Task: estimate the HSE06 result for Ge2CdS2Te (P3m1).
Answer: unit-cell volume (6 atoms) 139.6 Å³

Task: estimate the HISS result for pyrite-type SnO2 (Pa-3).
Answer: unit-cell volume 128.8 Å³ and number of formula units Z 4

Task: estimate the LAK result for alpha-silver gallium oxide (R-3m).
Answer: unit-cell volume (hexagonal axes, Z = 3) 150.6 Å³

Task: estimate the MACE-MPA-0 (machine-learned potential) result for TaCo3Al2 (P4/mmm).
Answer: unit-cell volume (Z = 1) 75.18 Å³

Q: What does SevenNet-l3i5 (machine-learned potential) give for AuNiMoTi (P4mm)?
A: The unit-cell volume (Z = 1) is 61.48 Å³.

Task: estimate the PBE result for PdCo3Fe4 (Cmmm).
Answer: unit-cell volume 194.0 Å³, number of atoms in the cell 16 and volume per atom 12.13 Å³

Task: estimate the r²SCAN result for GaTi2Si3 (Amm2).
Answer: unit-cell volume 174.9 Å³ and number of atoms in the cell 12

Task: estimate the rev-vdW-DF2 result for β-gold monoselenide (C2/m).
Answer: unit-cell volume 186.5 Å³ and number of formula units Z 4

Task: estimate the r²SCAN result for Fe4SrBaO8 (Cmc21).
Answer: unit-cell volume 819.8 Å³ and number of atoms in the cell 56

Q: What does PBEsol give for MgSr5Ba6 (C2/m) (remark: doubtful: it relaxed to a cell whose proportions differ from the given one's by over 8%)?
A: The unit-cell volume (Z = 2) is 1260 Å³.

Task: estimate the r²SCAN result for AlRuMg2 (P4mm).
Answer: unit-cell volume (4 atoms) 68.32 Å³

Q: What does r²SCAN give for ZnGa6Sn (P4/mmm)?
A: The unit-cell volume (8 atoms) is 150.2 Å³ and the volume per atom is 18.77 Å³.

Q: What does PBEsol give for AlScYN3 (C2/c)?
A: The unit-cell volume (Z = 4) is 275.4 Å³.

Q: What does r²SCAN give for Cs2SnS3 (Cmcm)?
A: The unit-cell volume is 822.0 Å³ and the number of formula units Z is 4.

Q: What does mBEEF give for AlWTiC (P-3m1)?
A: The unit-cell volume (8 atoms) is 105.8 Å³ and the volume per atom is 13.23 Å³.

Q: What does r²SCAN+D3(BJ) give for TaTiS2Se2 (C2/m)?
A: The unit-cell volume is 248.1 Å³ and the number of atoms in the cell is 12.

Q: What does PBE give for ScMg (R-3m)?
A: The unit-cell volume (hexagonal axes) is 146.4 Å³ and the number of atoms in the cell is 6.

Task: estimate the r²SCAN result for HfAuTlO5 (P4212).
Answer: unit-cell volume 381.4 Å³ and number of atoms in the cell 32

Task: estimate the r²SCAN result for PbMg(SO4)2 (C2/m).
Answer: unit-cell volume (24 atoms) 319.2 Å³

Task: estimate the r²SCAN result for LiTeO3 (R3).
Answer: unit-cell volume (hexagonal axes) 343.8 Å³ and number of formula units Z 6

Task: estimate the r²SCAN result for CdCs7BC57 (Pm).
Answer: unit-cell volume (66 atoms) 943.8 Å³

Q: What does PBEsol give for Pd5Cd4Si (P4/mmm)?
A: The unit-cell volume (10 atoms) is 159.2 Å³.

Task: estimate the r²SCAN+SOC result for HgCd2Mg2Te5 (Imm2).
Answer: unit-cell volume 692.5 Å³ and number of formula units Z 2

Task: estimate the r²SCAN+U result for Fe3Na2Cl8 (R-3).
Answer: unit-cell volume (hexagonal axes, Z = 3) 904.8 Å³

Task: estimate the PET-OMat-S (machine-learned potential) result for RuOsK2O6 (R-3m).
Answer: unit-cell volume (hexagonal axes, 60 atoms) 727.4 Å³ and volume per atom 12.12 Å³

Task: estimate the r²SCAN result for BaOHF (Pmn21).
Answer: unit-cell volume (8 atoms) 139.9 Å³ and volume per atom 17.49 Å³

Task: estimate the PBEsol result for MnFeSnF6 (C2).
Answer: unit-cell volume 262.6 Å³ and number of atoms in the cell 18

Q: What does r²SCAN give for Be3N (P-3m1)?
A: The unit-cell volume (4 atoms) is 34.08 Å³.

Q: What does PET-OMat-S (machine-learned potential) give for MoTiN2 (P-3m1)?
A: The unit-cell volume is 39.67 Å³ and the number of formula units Z is 1.

Q: What does r²SCAN+rVV10 give for TlRb2CsBr4 (P2/m)?
A: The unit-cell volume is 325.8 Å³ and the number of formula units Z is 1.

Task: estimate the r²SCAN result for YMg3Co8 (R3m).
Answer: unit-cell volume (hexagonal axes, Z = 3) 500.4 Å³

Task: estimate the r²SCAN result for NbTi3Ge2 (Pmm2).
Answer: unit-cell volume (Z = 3) 294.1 Å³ and volume per atom 16.34 Å³